Task: estimate the r2SCAN with the coupling to phonons result for ScMgNb (No. 129) (spin-orbit: if heavy).
Answer: γ (r2SCAN, with SOC correction if any) 7.07 mJ/(mol K²)